r2SCAN run on orthorhombic CaNdYBeO5 (space group Pna2_1, no. 33) finished: unit cell volume (Z = 4) = 419.0 Å³
r2SCAN run on cubic Ba2PbTiO6 (barium lead titanium oxide) (space group Fm-3m, no. 225) finished: cell volume V (Z = 4) = 565.2 Å³
r2SCAN+rVV10 run on perovskite gadolinium scandium oxide finished: cell volume V (20 atoms) = 248.2 Å³, volume per atom = 12.41 Å³
LDA run on BP (space group P-6m2) finished: volume of the unit cell (Z = 2) = 61.99 Å³